Calculated properties

r²SCAN run on Tl₃Sr₂PaO₆ in C2/m, No. 12 finished: volume = 18.7 Å³ per atom
PBEsol run on Ti₅Co₆Cu in Immm, No. 71 finished: volume = 12.2 Å³ per atom